Compound	Space group	Functional	Remark	Result
Fe2MoO5(OH)	P1	r2SCAN+U	-	unit cell volume 243.2 Å³; number of formula units Z 2
orthorhombic La₂TiO₅	-	r2SCAN+U+rVV10	-	unit cell volume (32 atoms) 491.8 Å³
CsSnBiBr₆	#149	TM	-	unit cell volume (9 atoms) 386.3 Å³
Sc₂SiSe	#166	TM	-	unit cell volume (hexagonal axes, 12 atoms) 242.0 Å³; volume per atom 20.16 Å³
Zr3N2O3	Cmc21	PET-OMAD-S+D3(BJ) (machine-learned potential)	-	unit cell volume (Z = 4) 445.4 Å³
Tm3Ni2In4	P-6	DFT-r2SCAN	-	unit cell volume (Z = 1) 187.7 Å³
SrZn₆Al₄	#187	DFT-r2SCAN	-	unit cell volume (11 atoms) 197.4 Å³
Ag2Zn2Al3	C2/m	DFT-r2SCAN	-	unit cell volume (14 atoms) 228.1 Å³
LaTeBr	#129	DFT-r2SCAN	-	unit cell volume (6 atoms) 186.0 Å³; volume per atom 30.99 Å³
Zr₂TiNb₆	#69	PET-OMat-S (machine-learned potential)	-	unit cell volume (Z = 4) 692.8 Å³
Al₂SbBr	#187	DFT (LDA)	-	unit cell volume 218.2 Å³; number of formula units Z 2; volume per atom 27.27 Å³
Th6Mn23-type Y₆Fe₂₃	#225	DFT-r2SCAN	-	unit cell volume (116 atoms) 1775 Å³; volume per atom 15.30 Å³
NaCl-type LaN	-	DFT-PBEsol	-	unit cell volume 144.9 Å³; number of atoms in the cell 8; volume per atom 18.11 Å³
AuBSe₂	#122	DFT-PBEsol	-	unit cell volume 296.8 Å³; number of atoms in the cell 16; volume per atom 18.55 Å³
In₂ScN₃	#164	MACE-MPA-0 (machine-learned potential)	-	unit cell volume 75.00 Å³; number of atoms in the cell 6
Mn₃TeO₆	#148	r2SCAN+U+rVV10	-	unit cell volume (hexagonal axes, 60 atoms) 724.8 Å³; volume per atom 12.08 Å³
Ti₂W₃CN₄	#156	DFT-PBEsol	-	unit cell volume (10 atoms) 98.68 Å³; volume per atom 9.868 Å³
ScBi3Se4Te2	Cm	rev-vdW-DF2	-	unit cell volume 597.2 Å³; number of atoms in the cell 20
SnGe₂Pb₅	#160	MS2	-	unit cell volume (hexagonal axes, Z = 3) 845.7 Å³; volume per atom 35.24 Å³
cinnabar HgTe	#152	r2SCAN+rVV10	-	unit cell volume (6 atoms) 185.0 Å³
Na₄Si₅N₈	#32	DFT-r2SCAN	-	unit cell volume 369.6 Å³; number of atoms in the cell 34
LaSc2InN4	P4/mmm	DFT-PBEsol	-	unit cell volume (8 atoms) 108.7 Å³
CsCuBr2	C2/c	r2SCAN+rVV10	-	unit cell volume 510.9 Å³; number of atoms in the cell 16
In2PSb	C222	PET-OMat-S (machine-learned potential)	-	unit cell volume 197.9 Å³; number of formula units Z 2
SrMnO3	P63/mmc	DFT-PBEsol	not the ground state	unit cell volume (Z = 2) 121.7 Å³
MgC₂	#136	DFT-r2SCAN	-	unit cell volume (Z = 2) 76.98 Å³
antifluorite K₂O	-	vdW-DF-cx	-	unit cell volume (12 atoms) 257.6 Å³
ZnHg₃Se₄	#215	DFT-r2SCAN	-	unit cell volume 221.6 Å³; number of formula units Z 1
CoNiCu	#156	DFT-PBE	-	unit cell volume (Z = 1) 33.69 Å³; volume per atom 11.23 Å³
Y₂ZnAl	#225	PET-OMat-S (machine-learned potential)	-	unit cell volume (Z = 4) 371.8 Å³; volume per atom 23.24 Å³
Pd3TiTeSe7	Cm	r2SCAN+D3(BJ)	-	unit cell volume 517.7 Å³; number of atoms in the cell 24; volume per atom 21.57 Å³
Cs₄AgI₃	#221	r2SCAN+rVV10	-	unit cell volume 445.9 Å³; number of atoms in the cell 8